[PET-OMAD-S+D3(BJ) (machine-learned potential)] CdI2-type silicon(IV) sulfide: unit cell volume (Z = 1) = 50.25 Å³
[r²SCAN+rVV10] KPb2(CO3)2F (P6_3/mmc): conventional cell volume = 331.2 Å³, number of atoms in the cell = 24